{"formula": "BiAgRb2", "sg": "Cmcm", "case": "element: Rb", "xc": "r2SCAN, harmonic, at constant volume", "Cv (r2SCAN, harmonic, T = 298 K) [J/(mol K)]": 98.8}
{"formula": "CaF2", "sg": "Fm-3m", "xc": "r2SCAN, harmonic, at constant volume", "Cv (r2SCAN, harmonic, T = 298 K) [J/(mol K)]": 65.1, "measured": "heat capacity = 67.03 J/(mol K) (fluorite, 298 K)"}
{"formula": "HfPtSn", "sg": "F-43m", "xc": "r2SCAN, harmonic, at constant volume", "Cv (r2SCAN, harmonic, T = 298 K) [J/(mol K)]": 72.0}
{"formula": "ZrGe", "sg": "Cmcm", "case": "element: Ge", "xc": "r2SCAN, harmonic, at constant volume", "Cv (r2SCAN, harmonic, T = 298 K) [J/(mol K)]": 46.8}
{"formula": "Pb2RaF6", "sg": "P-3m1", "xc": "r2SCAN, harmonic, at constant volume", "Cv (r2SCAN, harmonic, T = 298 K) [J/(mol K)]": 212.4}
{"formula": "LiBeGe", "sg": "P4/nmm", "case": "element: Ge", "xc": "r2SCAN, harmonic, at constant volume", "Cv (r2SCAN, harmonic, T = 298 K) [J/(mol K)]": 63.9}
{"formula": "Zn4Cs3Sb5O18", "sg": "P321", "case": "element: Cs", "xc": "r2SCAN+rVV10, harmonic, at constant volume", "Cv (r2SCAN, harmonic, T = 298 K) [J/(mol K)]": 579}
{"formula": "Heusler GaTiCo2", "xc": "r2SCAN, harmonic, at constant volume", "Cv (r2SCAN, harmonic, T = 298 K) [J/(mol K)]": 90.8}
{"formula": "BeSiAsP", "sg": "Cc", "xc": "r2SCAN, harmonic, at constant volume", "Cv (r2SCAN, harmonic, T = 298 K) [J/(mol K)]": 78.0}
{"formula": "PaRa2TlO6", "sg": "R-3", "xc": "r2SCAN, harmonic, at constant volume", "Cv (r2SCAN, harmonic, T = 298 K) [J/(mol K)]": 219}
{"formula": "HgLu2S4", "sg": "P-1", "xc": "r2SCAN+rVV10, harmonic, at constant volume", "Cv (r2SCAN, harmonic, T = 298 K) [J/(mol K)]": 161.0}
{"formula": "RuSb2Te", "sg": "P21/c", "case": "element: Sb", "xc": "r2SCAN+rVV10, harmonic, at constant volume", "Cv (r2SCAN, harmonic, T = 298 K) [J/(mol K)]": 94.8}